NdNiAl (space group P-62m) / r²SCAN / volume 19.3 Å³/atom
Cu2Te2S (space group C2/m), (001) in-plane biaxial strain of -3% / vdW-DF-cx / volume 22.1 Å³/atom
AgBi3O6 (space group P2/m) / SevenNet-l3i5 (machine-learned potential) / volume 15.8 Å³/atom
Ga2TeS (space group R3m), under 1 GPa pressure / r²SCAN+D3(BJ) / volume 25.0 Å³/atom
Sc2CoPd (space group P4/mmm) / r²SCAN / volume 16.7 Å³/atom
Sr2AsBr (space group C2/m) / optB88-vdW / volume 33.1 Å³/atom
Pd5PtAl6 (space group Immm) / r²SCAN / volume 14.2 Å³/atom
Ti3P2Se (space group P63/mmc) / r²SCAN / volume 16.4 Å³/atom